With DFT-r2SCAN, we obtain for AlB2-type vanadium diboride (P6/mmm) a net magnetic moment of 0.00 μB/formula unit.

Calculations on BeSi2O5 (C2/m) with r2SCAN+rVV10 yield a total magnetic moment of 0.00 μB per formula unit.

Calculations on CrPS3 (C2/m) with DFT (LDA) (remark: other calculations of this phase find no net moment) yield a total spin moment of 2.89 μB/formula unit.

With HSE06+D3, we obtain for AgHg4Te4I (Cm) a magnetic moment per formula unit of 0.00 μB.

Calculations on GdIn (R-3m) with DFT (LDA) (remark: another spin order may be lower) yield a magnetic moment of 7.11 μB per formula unit.

With DFT-HSE06, we obtain for Pt2NiIn (P4/mmm) a total spin moment of 1.24 μB per formula unit.

Calculations on Hf4Mo2GaC5 (P63/mmc) with DFT-r2SCAN yield a net moment of 0.00 μB/formula unit.

With r2SCAN+rVV10, we obtain for MnCr2TiS6 (P-31m) a net magnetic moment of 0.00 μB per formula unit.

With r2SCAN+rVV10, we obtain for YSiSe3 (P21/c) a total magnetic moment of 0.00 μB/formula unit.

Calculations on SmSnO (P4/nmm) with PBEsol+SOC (remark: another spin order may be lower) yield a magnetic moment of 5.24 μB per formula unit.

Calculations on LiGaAl3As3Se2 (Imm2) with DFT-r2SCAN yield a total spin moment per formula unit of 0.00 μB.

With r2SCAN+rVV10, we obtain for NaSb3O4Cl2 (Amm2) a net moment of 0.00 μB/formula unit.

With DFT-r2SCAN, we obtain for Nb8Mn3Fe5 (Pm-3m) (remark: another spin order may be lower) a net moment of 5.87 μB/formula unit.

With DFT-PBE, we obtain for LaV12B6 (R-3m) a magnetic moment of 0.00 μB per formula unit.

With DFT-HSE06, we obtain for Ca2Co2N3 (C2/m) (remark: doubtful: a missing or small moment may come from starting with too little spin, or none) a magnetic moment of 0.01 μB per formula unit.

With DFT-r2SCAN, we obtain for ThB2C (R-3m) a net moment of 0.00 μB/formula unit.

With DFT-r2SCAN, we obtain for CaPb2GeS4 (R-3m) a net moment of 0.00 μB/formula unit.

With r2SCAN+rVV10, we obtain for Ni2TlP2 (I4/mmm) a total spin moment per formula unit of 0.00 μB.

Calculations on delta-molybdenum mononitride (P63mc) with revPBE+D3 yield a magnetic moment of 0.00 μB per formula unit.

With DFT-r2SCAN, we obtain for Mg2OSe (I-42d) a magnetic moment of 0.00 μB/formula unit.

With DFT-r2SCAN, we obtain for Th2N2Po (I4/mmm) a total spin moment of 0.00 μB/formula unit.

Calculations on Fe3PtNi2 (P3m1) with HISS (remark: another spin order may be lower) yield a net magnetic moment of 11.03 μB per formula unit.

Calculations on PbMnWO6 (P312) with BEEF-vdW (remark: another spin order may be lower) yield a net moment of 3.00 μB/formula unit.

Calculations on Co2WMoO8 (P2) with r2SCAN+rVV10 (remark: another spin order may be lower) yield a total magnetic moment of 6.0 μB/formula unit.

With DFT-r2SCAN, we obtain for Sr12Ge3SiO8 (P42/nmc) a magnetic moment per formula unit of 0.00 μB.

Calculations on usovite-type Ba2CaCuFe2F14 with r2SCAN+U yield a total magnetic moment of 9.0 μB/formula unit.

With HSE06+D3, we obtain for Sc2Ti3Sb2S12 (C2/m) a net moment of 0.00 μB/formula unit.

With DFT-r2SCAN, we obtain for LaMnGe2O7 (Cmme) a total magnetic moment of 0.00 μB per formula unit.

With DFT-r2SCAN, we obtain for Y3Cu2Ga (P-3m1) a total spin moment of 0.00 μB per formula unit.

Calculations on V2S3Te (P3m1) with DFT-HSE06 (remark: another spin order may be lower) yield a net magnetic moment of 2.55 μB/formula unit.

With r2SCAN+rVV10, we obtain for Mg7MnAs4 (P-42m) (remark: another spin order may be lower) a total spin moment of 3.25 μB/formula unit.

Calculations on Li2PrZn4 (I4/mmm) with DFT-r2SCAN (remark: 4f moments left out) yield a magnetic moment of 0.00 μB per formula unit.